Mn₂Pd₆Pt (No. 12) was studied in r²SCAN, where its bulk modulus equals 170 GPa. Within PBEsol, Cd₂Zn₃Se₄Te (No. 44) (in the unit cell of Mg₂Zn₃Se₄Te) is found to have a lowest optical phonon at the zone centre (negative if imaginary) of 29.75 cm⁻¹.